Computed values

Formula & Symmetry & Method & Remark & Total magnetic moment per formula unit [μB] \\
\hline
B3 CaTe & - & PBE & - & 0.00 \\
tetragonal MnAl & P4/mmm & OFR2 & other calculations of this phase find no net moment & 2.41 \\
WVS₂Se₂ & P6̄m2 & RPBE & - & 0.83 \\
rhombohedral AgAu$_5$ & R32 & r2SCAN & - & 0.00 \\
Sr6NiIr & C2/m & r2SCAN+rVV10 & - & 0.09 \\
Pb2MnO2Cl2 & I4/mmm & LDA & another spin order may be lower & 4.60 \\
cubic CrCu$_3$ & Fm-3m & vdW-DF-cx & not the ground state & 3.47 \\
tetragonal Ga$_2$BiP & I-42d & HSE06+D3 & - & 0.00 \\
trigonal CoZnO$_2$ & P3m1 & PBEsol & other calculations of this phase find no net moment & 2.90 \\
trigonal KMgHF$_2$ & P-3m1 & r2SCAN+rVV10 & - & 0.00 \\
tetragonal Zr$_4$CuAl & P4/mmm & r2SCAN & - & 0.00 \\
orthorhombic FeNi$_3$ & Cmmm & r2SCAN & - & 5.13 \\